Within MS1, Pb$_3$Si$_3$N$_8$ (P$\bar{6}$, #174) (biaxially strained by +1.6% in the (0001) plane, cell otherwise fixed) is found to have an energy relative to the unstrained cell of 4.355 meV/atom and a mean in-plane stress, positive in tension of 3.706 GPa.
Within CHGNet 0.3.0 (machine-learned potential), Mg8SeTe7 (Pmm2) (+4.5% uniaxial strain along [010], other dimensions held) is found to have an energy relative to the unstrained cell of 10.04 meV/atom and a uniaxial stress, positive in tension of 2.102 GPa.
Sr3V2O8 (R-3m) (+3% biaxial strain in the (10-10) plane, other dimensions held) was studied in PET-MAD-S 1.6 (machine-learned potential), where its energy relative to the unstrained cell equals 16.46 meV/atom and its mean in-plane stress, positive in tension equals 5.720 GPa.
Within PET-MAD-S 1.6 (machine-learned potential), ordered Mg$_{0.5}$Zn$_{0.5}$O (R3m, #160) (biaxially strained by +2% in the (0001) plane, cell otherwise fixed) is found to have an energy relative to the unstrained cell of 9.477 meV/atom and a mean in-plane stress, positive in tension of 6.085 GPa.
Within MACE-MPA-0 (machine-learned potential), rock salt CrC (biaxially strained by -3% in the (001) plane, cell otherwise fixed) is found to have an energy relative to the unstrained cell of 45.82 meV/atom and a mean in-plane stress, positive in tension of -34.09 GPa.
NiSi$_2$P$_3$ (Imm2, #44) (uniaxial strain ∥ [100]: +3%, transverse dimensions constant) was studied in MACE-MPA-0 (machine-learned potential), where its energy relative to the unstrained cell equals 6.000 meV/atom and its uniaxial stress, positive in tension equals 3.670 GPa.
Within r²SCAN+D3(BJ), ordered W$_{0.5}$Mo$_{0.5}$S$_{1.25}$Te$_{0.75}$ (P3m1, #156) (-2.4% uniaxial strain parallel to [11$\bar{2}$0]) is found to have an energy relative to the unstrained cell of 7.623 meV/atom and a uniaxial stress, positive in tension of -5.052 GPa.
Within PET-MAD-S 1.6 (machine-learned potential), ordered Mg$_{0.5}$Cd$_{0.5}$Te$_{0.5}$S$_{0.5}$ (Pm, #6) (shear strain of +5.4% between the [001] and [010] directions) is found to have an energy relative to the unstrained cell of 2.734 meV/atom and a shear stress of 0.576 GPa.
GeSi$_2$ (I$\bar{4}$m2, #119) (+2.4% uniaxial strain parallel to [001]) was studied in Tersoff (force field), where its energy relative to the unstrained cell equals 3.811 meV/atom and its uniaxial stress, positive in tension equals 2.466 GPa.
SrLaCuS$_3$ (Cmcm, #63) (-1.6% uniaxial strain parallel to [010]) was studied in DFT (PBEsol), where its energy relative to the unstrained cell equals 0.983 meV/atom and its uniaxial stress, positive in tension equals -0.786 GPa.
Sr$_2$GeO$_4$ (Fddd, #70) (uniaxial strain ∥ [100]: +1.6%, transverse dimensions constant) was studied in r2SCAN meta-GGA, where its energy relative to the unstrained cell equals 1.619 meV/atom and its uniaxial stress, positive in tension equals 2.318 GPa.
ordered InTe$_{0.5}$Se$_{0.5}$ (Fmmm, #69) (biaxially strained by -2.25% in the (010) plane, cell otherwise fixed) was studied in HSE06 hybrid DFT, where its energy relative to the unstrained cell equals 6.653 meV/atom and its mean in-plane stress, positive in tension equals -1.588 GPa.
ordered Hf$_{0.5}$Ti$_{0.5}$GeO$_4$ (I$\bar{4}$, #82) ((001) biaxial strain, ε = +1.6%) was studied in rSCAN, where its energy relative to the unstrained cell equals 7.707 meV/atom and its mean in-plane stress, positive in tension equals 7.970 GPa.
B3 MgTe (+2.4% uniaxial strain parallel to [001]) was studied in r2SCAN meta-GGA, where its energy relative to the unstrained cell equals 1.482 meV/atom and its uniaxial stress, positive in tension equals 0.613 GPa.
SbS$_2$ (C2/m, #12) ((001) biaxial strain, ε = +1%) was studied in r²SCAN+D3(BJ), where its energy relative to the unstrained cell equals 1.331 meV/atom and its mean in-plane stress, positive in tension equals 0.900 GPa.
Within MACE-MPA-0+D3(BJ) (machine-learned potential), CsRb2ReO4 (I-4) (+0.8% biaxial strain in the (001) plane) is found to have an energy relative to the unstrained cell of 0.557 meV/atom and a mean in-plane stress, positive in tension of 0.502 GPa.
Within DFT (PBEsol), K2GeBr4 (C2/m) (-1% biaxial strain in the (001) plane) is found to have an energy relative to the unstrained cell of 0.601 meV/atom and a mean in-plane stress, positive in tension of -0.320 GPa.
Within MACE-MPA-0+D3(BJ) (machine-learned potential), K$_4$NiPdS$_4$ (C2/m, #12) ((001) biaxial strain, ε = -2.4%) is found to have an energy relative to the unstrained cell of 4.748 meV/atom and a mean in-plane stress, positive in tension of -1.425 GPa.
Na$_3$WO$_3$F$_3$ (R3, #146) (+2.4% uniaxial strain parallel to [0001]) was studied in PET-MAD-S 1.6 (machine-learned potential), where its energy relative to the unstrained cell equals 1.351 meV/atom and its uniaxial stress, positive in tension equals 1.362 GPa.
Within SevenNet-l3i5 (machine-learned potential), bismite (Bi$_2$O$_3$) (uniaxial strain ∥ [100]: +2%, transverse dimensions constant) is found to have an energy relative to the unstrained cell of 1.744 meV/atom and a uniaxial stress, positive in tension of 1.602 GPa.
HfZr3Mo2Si4 (Amm2) (-2% biaxial strain in the (001) plane) was studied in DFT (PBEsol), where its energy relative to the unstrained cell equals 14.85 meV/atom and its mean in-plane stress, positive in tension equals -7.391 GPa.
Mg$_2$La$_2$Pd (I4/mmm, #139) ((001) biaxial strain, ε = +1.5%) was studied in DFT (PBEsol), where its energy relative to the unstrained cell equals 2.055 meV/atom and its mean in-plane stress, positive in tension equals 0.762 GPa.
Ge$_5$C$_7$ (Cm, #8) ((001) biaxial strain, ε = -1.2%) was studied in DFT (PBEsol) (remark: doubtful), where its energy relative to the unstrained cell equals 2.876 meV/atom.
Within MS1, ordered LaBr$_2$I$_{0.5}$Cl$_{0.5}$ (Amm2, #38) (shear strain of +2.4% between the [010] and [100] directions) is found to have an energy relative to the unstrained cell of 0.960 meV/atom and a shear stress of 0.355 GPa.